First-principles data

Sc2InBi3 (P-6m2) | PET-OMat-S (machine-learned potential) | cell volume V (Z = 1) 180.6 Å³